First-principles data

At the r2SCAN+rVV10 level, ordered Mg0.5Cd0.5Se in P3m1 (at 300 K) shows a lattice thermal conductivity (a) of 8.0 W/(m K), a lattice thermal conductivity (b) of 8.0 W/(m K) and a lattice thermal conductivity (c) of 6.7 W/(m K).

According to DFT (r2SCAN), La3Co2In7 in Cmmm has a states at the Fermi level per eV per atom of its element (La 5d) of 0.50, a states at the Fermi level per eV per atom of its element (La 4f) of 0.059, a states at the Fermi level per eV per atom of its element (Co 3d) of 0.76, a states at the Fermi level per eV per atom of its element (In 5s) of 0.022 and a states at the Fermi level per eV per atom of its element (In 5p) of 0.26.

At the r2SCAN+U+rVV10 level, K3Ag2MnCl8 in P-3m1 shows a volume of 27.1 Å³ per atom.

According to r2SCAN+rVV10, C18H16N2O2 in Pnc2 has a volume of 8.7 Å³ per atom.

According to DFT (r2SCAN), Rb2PbO3 in Cmc21 has a strongest infrared line of 367 cm-1, a strongest infrared line's intensity of 766 km/mol, a total infrared intensity of 2451 km/mol and a highest polar longitudinal frequency of 615 cm-1.

According to PET-OMat-S (machine-learned potential), Ge4SSe2Te in Cmmm has a lowest optical phonon at the zone centre (negative if imaginary) of -111.2 cm⁻¹.

When NaScF4 (hexagonal) is measured, the refractive index is 1.431 (at 589 nm, in the basal plane). According to HSE06+BSE, NaScF4 in P4/mmm has a binding energy of the lowest direct exciton of 2.465 eV, an energy of the lowest bright exciton of 6.078 eV and a refractive index at 589 nm with excitons of 1.586.

At the DFT (r2SCAN) level, MnZr2 in P-3m1 shows a states at the Fermi level per eV per atom of its element (Zr 4d) of 0.68 and a states at the Fermi level per eV per atom of its element (Mn 3d) of 0.33.